Calculated properties

HoD3-type SmH<sub>3</sub>(10-10) slab, H termination above SmH<sub>2</sub> by r2SCAN meta-GGA (remark: 4f levels left out) -> mean in-plane tensile surface stress 0.4 N/m